DFT results

| crystal | symmetry | theory | remark | formation energy per atom [eV atom⁻¹] | experiment |
|---|---|---|---|---|---|
| cubic niobium monocarbide | - | HSE06 | - | -0.66 | formation enthalpy = -138 kJ/mol (298 K) |
| ZrSnS₂Se₂ | Pmn2₁ | LDA | doubtful: it includes the strain energy of another functional's geometry | -0.89 | - |
| BaSrMg₁₀Ni₄ | C2/m | SCAN+rVV10 | doubtful: it includes the strain energy of another functional's geometry | -0.08 | - |
| TiWNiAl | F4̄3m | HSE06 | - | 0.00 | - |
| Ti4Mn | I4/m | BEEF-vdW | doubtful: it includes the strain energy of another functional's geometry | -0.12 | - |
| magnesium pyroarsenate | P2₁/c | LDA | - | -2.13 | - |
| C₁₂H₁₇N₄O₆P | Pmn2₁ | r²SCAN+rVV10 | - | -0.47 | - |
| Ba₆AsS₂Br₃ | C2/m | r²SCAN+rVV10 | - | -2.11 | - |
| CaCo₂(PO₄)₂ | P1̄ | r²SCAN+U | - | -2.44 | - |
| LaScOS₂ | P4/nmm | MS0 | - | -2.69 | - |
| ScZn₂SbO₆ | R3 | r²SCAN+D3(BJ)-ATM | - | -2.21 | - |
| YZnGa2Al | I-4m2 | r2SCAN | - | -0.48 | - |
| TiGa₃ | Pm3̄m | r2SCAN | - | -0.33 | - |
| Y₈GeP₃Te₄ | R3̄m | r²SCAN+rVV10 | - | -1.73 | - |
| α-Ta2C | P-3m1 | PBE+D3 | - | -0.64 | formation enthalpy = -208.4 kJ/mol, or -0.71985 eV/atom (298.15 K) |
| Y₅CoTe₄ | I4/m | r²SCAN+rVV10 | - | -1.28 | - |
| rocksalt strontium sulfide | - | BLYP | - | -2.29 | formation enthalpy = -472.4 kJ/mol (298 K) |
| ScTiN₂ | P4/mmm | HSE06 | doubtful: it includes the strain energy of another functional's geometry | -1.95 | - |
| C14H12INTe | P-1 | r²SCAN+rVV10 | - | 0.00 | - |
| LaFeCo | Imma | GAM | doubtful: it includes the strain energy of another functional's geometry | 0.19 | - |
| FeIr₄Zn₂Sn | P4/mmm | r2SCAN | - | -0.21 | - |
| MoGeSi | Pnma | LDA | - | -0.39 | - |
| Cs2LiNiBr6 | P-3m1 | r²SCAN+U+rVV10 | - | -1.36 | - |
| FeCuAsI | P2₁/c | r²SCAN+rVV10 | - | -0.11 | - |
| Sr2PtZn | P21/m | r2SCAN | - | -0.64 | - |
| Ta₁₂HgGa₃SnC₈ | P3m1 | r2SCAN | - | -0.57 | - |
| CrFeSi₂ | Fm3̄m | RPA@PBEsol | doubtful: it includes the strain energy of another functional's geometry | -0.08 | - |
| ZrTi₂Pt₉ | P3̄m1 | OFR2 | doubtful: it includes the strain energy of another functional's geometry | -0.93 | - |
| LaGd3O4Br4 | Amm2 | r²SCAN+rVV10 | - | -3.24 | - |
| SnMoO₄ | P2₁3 | r²SCAN+U+rVV10 | - | -1.78 | - |
| W2Mo2CrN5 | P3m1 | PBEsol | - | -0.48 | - |
| CuSnO3 | Pmma | HSE06+D3(BJ) | - | -1.10 | - |